Calculated properties

Crystal  Symmetry  Method  Unit cell volume [Å³]  Number of formula units Z
Ge2STe  Pmc21  rVV10  211.9  2